formula	space group	method	result
CrNb₂O₆	P4₂/mnm, tetragonal	DFT-HSE06	size of the largest magnetic moment inside any chromium atomic sphere 2.49 μB; size of the largest magnetic moment inside any niobium atomic sphere 0.24 μB
Ca₂RhIrO₆	C2/m, monoclinic	DFT-HSE06	size of the largest magnetic moment inside any iridium atomic sphere 0.61 μB; size of the largest magnetic moment inside any rhodium atomic sphere 0.34 μB; size of the largest magnetic moment inside any oxygen atomic sphere 0.16 μB
ScTaVO₆	P4₂nm, tetragonal	DFT-HSE06	size of the largest magnetic moment inside any vanadium atomic sphere 0.81 μB
Ti₃O₅	C2/m, monoclinic	DFT-HSE06	size of the largest magnetic moment inside any titanium atomic sphere 0.60 μB
Mg₃₀CrSnO₃₂	P4/mmm, tetragonal	DFT-HSE06	size of the largest magnetic moment inside any chromium atomic sphere 3.04 μB
LaCu3O4	Pm-3n	DFT-HSE06	size of the largest magnetic moment inside any copper atomic sphere 0.52 μB; size of the largest magnetic moment inside any oxygen atomic sphere 0.18 μB
Fe₃W(PO₄)₆	R3, rhombohedral	DFT-HSE06	size of the largest magnetic moment inside any iron atomic sphere 4.11 μB; size of the largest magnetic moment inside any oxygen atomic sphere 0.22 μB
BaMn₈O₁₆	P2/c, monoclinic	DFT-HSE06	size of the largest magnetic moment inside any manganese atomic sphere 3.25 μB
Ra₂CaReO₆	Fm3̄m, cubic	DFT-HSE06	size of the largest magnetic moment inside any rhenium atomic sphere 0.45 μB
FeSnRuO₆	P4₂nm, tetragonal	DFT-HSE06	size of the largest magnetic moment inside any iron atomic sphere 4.04 μB; size of the largest magnetic moment inside any ruthenium atomic sphere 1.65 μB
Mg5Ni3O8	R-3m	DFT-HSE06	size of the largest magnetic moment inside any nickel atomic sphere 1.71 μB; size of the largest magnetic moment inside any oxygen atomic sphere 0.13 μB
RbPt(SO₄)₂	P1̄, triclinic	DFT-HSE06	size of the largest magnetic moment inside any platinum atomic sphere 0.45 μB
BaLuCuFeO5	P4mm	DFT-HSE06	size of the largest magnetic moment inside any iron atomic sphere 3.77 μB; size of the largest magnetic moment inside any copper atomic sphere 0.67 μB; size of the largest magnetic moment inside any oxygen atomic sphere 0.22 μB
BaSrNiWO₆	F4̄3m, cubic	DFT-HSE06	size of the largest magnetic moment inside any nickel atomic sphere 1.74 μB
CuC32N8Cl16	C2/m	DFT-HSE06	size of the largest magnetic moment inside any copper atomic sphere 0.70 μB
Ba₄Rh₃ZrO₁₂	R3̄m, rhombohedral	DFT-HSE06	size of the largest magnetic moment inside any rhodium atomic sphere 0.56 μB; size of the largest magnetic moment inside any oxygen atomic sphere 0.12 μB
CuS₂Cl₆	P1̄, triclinic	DFT-HSE06	size of the largest magnetic moment inside any copper atomic sphere 0.55 μB
Cs₂U₃(HPO₃)₄(PO₄)₂	C2/m, monoclinic	DFT-HSE06	size of the largest magnetic moment inside any uranium atomic sphere 1.71 μB
Ni₂RhTe₃	P2₁/m, monoclinic	DFT-HSE06	size of the largest magnetic moment inside any nickel atomic sphere 0.74 μB; size of the largest magnetic moment inside any rhodium atomic sphere 0.18 μB
PbCdMn₂Br₈	P2/m, monoclinic	DFT-HSE06	size of the largest magnetic moment inside any manganese atomic sphere 4.58 μB
Ag2HgRhF8	P2/m	DFT-HSE06	size of the largest magnetic moment inside any rhodium atomic sphere 0.48 μB
C₁₁H₉ClCuN₉	P2₁/m, monoclinic	DFT-HSE06	size of the largest magnetic moment inside any copper atomic sphere 0.56 μB
Mg₃₀NiTiO₃₂	P4/mmm, tetragonal	DFT-HSE06	size of the largest magnetic moment inside any nickel atomic sphere 0.95 μB; size of the largest magnetic moment inside any titanium atomic sphere 0.67 μB
NaMnVCl₆	P3̄1c, trigonal	DFT-HSE06	size of the largest magnetic moment inside any manganese atomic sphere 4.51 μB; size of the largest magnetic moment inside any vanadium atomic sphere 1.77 μB